DFT results

Co2Si in Fm-3m
functional: DFT-HSE06
lowest optical phonon at the zone centre (negative if imaginary): 260.5 cm⁻¹

tetragonal CsAuI$_{3}$ perovskite in I4/mmm, tetragonal
functional: DFT-PBEsol
formation energy: -0.71 eV/atom

GeOF2 in Pnma
functional: r2SCAN+rVV10
volume: 11.2 Å³/atom

Y$_{5}$S$_{7}$ in C2/m, monoclinic, (001) surface plane
functional: r2SCAN+rVV10
surface energy: 0.81 J/m2

Ag3In2Ga2 in C2/m
functional: DFT-r2SCAN
quadrupole coupling size (Ga): 23.9 MHz
highest NQR line (Ga): 12.2 MHz

TmAgTe2 in P-421m, electrons
functional: r2SCAN+SOC
remark: The undoped crystal's own electrons and holes change the coefficient by 10 μV/K or more up to 10¹⁸ per cm³ at 900 K, and the second set's often at heavier doping and lower temperature too. Those values hang on the gap, and on giving electrons and holes the same relaxation time. r2SCAN usually makes a gap too narrow. In the DFT code and without spin-orbit coupling, HSE06 gives these bands a gap of 1.40 eV
Seebeck coefficient at 900 K (doping 1e+18 per cm³): -623 μV/K
Seebeck coefficient at 900 K (doping 1e+19 per cm³): -475 μV/K
Seebeck coefficient at 900 K (doping 1e+20 per cm³): -284 μV/K
Seebeck coefficient at 900 K (doping 1e+21 per cm³): -128 μV/K

Y$_{6}$Ir$_{3}$Co$_{2}$NiZn$_{3}$ in Imm2, orthorhombic
functional: DFT-r2SCAN
density of states within about 0.4 eV of the Fermi level: 0.634 states/eV per atom
energy of mixing from Y2IrCoZn and Y2IrNiZn in the Imm2 structure: 1.583 meV/atom

Sr$_{6}$Bi$_{2}$AsN in P2$_{1}$/c, monoclinic
functional: r2SCAN+rVV10
electron density of states mass: 0.12 m_e
effective density of conduction states at 300 K: 1.1e+18 per cm³
distance to the next conduction band: 0.25 eV
hole mass: 0.73 m_e
hole density of states mass: 0.87 m_e
effective density of valence states at 300 K: 2e+19 per cm³

Ti$_{2}$Mo$_{5}$ in C2/m, monoclinic
functional: HSEsol+SOC
computed band gap: 0.00 eV

chalcopyrite MgSiAs$_{2}$ in I-42d, tetragonal
functional: AFQMC on cohesion (with the RPA's size correction)
cohesive energy by AFQMC: 3.463 eV per atom
share of the cohesive energy that comes from correlation: 46 %

Mn$_{2}$CoIrSi$_{2}$ in Pmn2$_{1}$, orthorhombic
functional: DFT-r2SCAN
formation energy: -0.57 eV/atom

ScCuOS in P4/nmm, tetragonal, (100) surface plane, film thickness 14.4 Å
functional: DFT-r2SCAN
remark: doubtful: the cells may differ in a second way, such as a distortion that only some of them made, so their differences needn't come from the stated change
surface ionization energy: 4.21 eV

ordered SrIn$_{0.5}$Ga$_{1.5}$ in Cm, monoclinic
functional: DFT-r2SCAN
bulk modulus: 45 GPa

P$_{2}$Se in P2$_{1}$/m, monoclinic, at a temperature of 300 K
functional: r2SCAN+rVV10
median speed (heat carriers along the worst direction): 1.3 km/s
median lifetime (heat carriers along the worst direction): 59 ps

LiTl in Cmce, orthorhombic
functional: DFT-r2SCAN
mean Bader basin volume (Li): 4.2 Å³
mean Bader basin volume (Tl): 40.3 Å³

MgAl2HfO6 in R3
functional: DFT-PBEsol
bulk modulus: 187 GPa

CuRhSnSe$_{4}$ in Imma, orthorhombic, at a temperature of 300 K
functional: DFT-r2SCAN
lattice thermal conductivity within one 100 nm grain (a): 2.4 W/(m K)
lattice thermal conductivity within one 100 nm grain (b): 2.7 W/(m K)
lattice thermal conductivity within one 100 nm grain (c): 2.2 W/(m K)

FeRuO$_{4}$ in P2$_{1}$/c, monoclinic
functional: r2SCAN+U and HSE06
electronic permittivity: 9.68
ionic permittivity: 31.2
refractive index: 3.11
birefringence: 0.042
reflectance below the gap: 0.264
electronic polarisability: 11.2 Å³ per formula unit

Co3Ti on amorphous Al2O3
functional: r2SCAN with HSE06 band edges
remark: a learned potential made the glass; doubtful
hole barrier: 4.169 eV

Ta$_{2}$NbW$_{6}$Al$_{3}$ in Immm, orthorhombic
functional: DFT-HSE06
remark: doubtful: it relaxed to a cell whose proportions differ from the given one's by over 8%
density of states within about 0.4 eV of the Fermi level: 0.509 states/eV per atom
energy of mixing from TaW2Al and NbW2Al in the Fm-3m structure: -3.754 meV/atom

ordered HfS$_{1.5}$Se$_{0.5}$ in Pm, monoclinic
functional: r2SCAN+rVV10
lowest optical phonon at the zone centre (negative if imaginary): 59.67 cm⁻¹

amorphous C75H25 at 1.807 g/cm³
functional: r2SCAN+rVV10
remark: a learned potential made the glass; this method failed its lab check; its conductivities tend to be low
Allen-Feldman thermal conductivity (100 K): 0.359 W/(m K)
Allen-Feldman thermal conductivity (150 K): 0.591 W/(m K)
Allen-Feldman thermal conductivity (200 K): 0.806 W/(m K)
Allen-Feldman thermal conductivity (250 K): 0.995 W/(m K)
Allen-Feldman thermal conductivity (400 K): 1.40 W/(m K)
Allen-Feldman thermal conductivity (500 K): 1.56 W/(m K)

RbTlBe$_{2}$F$_{8}$ in C2/m, monoclinic
functional: r2SCAN shifted to the HSE06 gap
refractive index at long wavelengths: 1.43
electronic permittivity: 2.03
refractive index at 589 nm: 1.44
birefringence at long wavelengths: 0.020
birefringence at 589 nm: 0.021
Abbe number: 59

ordered Ga$_{1.75}$Al$_{0.25}$NP in P3m1, trigonal, applied [0001]–[11-20] shear of +1.12%
functional: OFR2
computed band gap: 0.00 eV

ordered Cd$_{0.5}$Zn$_{0.5}$Te in Cm, monoclinic, (010) surface plane, terminated by CdZnTe$_{2}$ over CdZnTe$_{2}$, from the bulk band edges
functional: DFT-HSE06
surface electron affinity: 3.74 eV

RbKPt2O4 in Amm2
functional: DFT-HSE06
sizes of the largest moments within atomic spheres (Pt): 0.37 μB
sizes of the largest moments within atomic spheres (O): 0.31 μB

urea phase IV (CH$_{4}$N$_{2}$O), pressure: 2 GPa
functional: HISS
mean electron effective mass: 1.67 m_e

NpSe$_{2}$S in P2$_{1}$/m, monoclinic
functional: r2SCAN+rVV10
mean electron effective mass: 8.80 m_e

CaHF in F-43m, cubic
functional: DFT-r2SCAN
energy above hull: 24 meV/atom
cohesive energy: 4.20 eV/atom
density: 2.50 g/cm³

Ni$_{3}$(PO$_{4}$)$_{2}$ in P-1, triclinic
functional: r2SCAN+U
distance to the next valence band of its spin: 0.05 eV

ordered In$_{0.5}$Al$_{0.5}$Sb in R3m, rhombohedral
functional: B3PW91
computed smallest direct gap: 1.354 eV

WRu$_{5}$Si$_{4}$ in P4/mmm, tetragonal
functional: PBEsol+DMFT at 600 K with a fixed double counting, paramagnetic
paramagnet's gap by DMFT: 0.0 eV
mass enhancement by DMFT: 1.06
electronic heat capacity coefficient γ by DMFT, per formula unit: 6.8 mJ/(mol K²)
instantaneous local moment by DMFT: 1.446 μB
lasting local moment by DMFT: 0.04 μB